Calculated properties

Crystal & Space group & Theory & Result \\
\hline
cubic Se7 Te1 Zn8 & F-43m, No. 216 & r²SCAN & V(300 K) 23.66 Å3/atom; crystal density (300 K) 5.28 g/cm3; bulk modulus without zero-point or thermal effects 63 GPa; bulk modulus at 0 K 62 GPa; bulk modulus at 300 K 61 GPa; heat capacity Cp at 300 K 382 J/(mol K) \\
hexagonal Mg2 Pd3 Sc3 & P63/mcm, No. 193 & r²SCAN, harmonic, at constant volume & isochoric heat capacity at 298 K from r2SCAN harmonic lattice dynamics 188.0 J/(mol K) \\
monoclinic Mg2 Pd5 & C2/m, No. 12 & r²SCAN, quasi-harmonic to first order, at constant pressure, with the electrons' part, if any & r2SCAN isobaric heat capacity at 300 K 172.2 J/(mol K) \\
tetragonal Hf2 Sc1 Zn3 & P4/mmm, No. 123 & r²SCAN & energy above the convex hull 21 meV atom⁻¹; atomization energy per atom 3.81 eV atom⁻¹; DOS at the Fermi level 0.64 per eV per atom; band value of the electronic specific heat coefficient 9.00 mJ/(mol K²); crystal density 9.26 g/cm3; DFT+SOC formation energy -0.285 eV atom⁻¹ \\